Calculated properties

Formula, Symmetry, Theory, Result
RbKMoCl4Br2, C2, DFT (r2SCAN), volume of the unit cell (Z = 2) 531.7 Å³; volume per atom 29.54 Å³
Cd₄SnSiO₈, F4̄3m, DFT (PBEsol), volume of the unit cell 713.8 Å³; number of formula units Z 4